* tetragonal SrPdGa3 (I4mm): r2SCAN meta-GGA volume per atom 20.4 Å³ per atom